Hf₂WPt in Cmmm, #65 by HSE06 => unit cell volume (Z = 2) 145.4 Å³
CoFe in R3̄m, #166 by EAM (force field) => unit cell volume (hexagonal axes) 67.74 Å³, number of atoms in the cell 6
W₆Fe₇ μ phase by EAM (force field) => cell volume (hexagonal axes) 528.4 Å³, number of formula units Z 3, volume per atom 13.55 Å³
SrMgAuSiGe in C222₁, #20 by PET-OMat-S (machine-learned potential) => conventional cell volume 429.7 Å³, number of formula units Z 4
BaCaZnAg in Amm2, #38 by PBEsol => volume of the unit cell (Z = 2) 240.2 Å³
TiAu₆Ag in C2/m, #12 by EAM (force field) => cell volume V 274.5 Å³, number of atoms in the cell 16
CsCdInTe₃ in C2/c, #15 by B3LYP => cell volume V 4233 Å³, number of formula units Z 16, volume per atom 44.09 Å³
Co₄Si₃Ge₅ in P4̄3m, #215 by PET-OMAD-S (machine-learned potential) => unit cell volume 164.3 Å³, number of formula units Z 1
Ga4Te5Se in P1 by PBEsol => cell volume 297.5 Å³, number of formula units Z 1
Eu₂TeCl₂ in P3̄m1, #164 by r2SCAN+rVV10 => volume of the conventional unit cell (Z = 1) 151.5 Å³, volume per atom 30.30 Å³
In3Al2N3P2 in Cm by PBEsol => unit cell volume (20 atoms) 331.5 Å³
Ti₅MoAl₁₀ in P4mm, #99 by PBEsol => conventional cell volume (Z = 1) 247.4 Å³
TlDy₁₅O₂₃(O₂) in P1, #1 by r2SCAN => unit-cell volume 603.1 Å³, number of formula units Z 1, volume per atom 14.71 Å³
Rb₂PbCl₆ in Fm3̄m, #225 by SCAN => volume of the conventional unit cell (36 atoms) 1062 Å³
In₂SnTe in P4̄m2, #115 by r2SCAN => conventional cell volume 146.3 Å³, number of atoms in the cell 4
Pt₁₀CoNi in P2/m, #10 by PBEsol (remark: not the ground state) => unit-cell volume (12 atoms) 175.4 Å³, volume per atom 14.61 Å³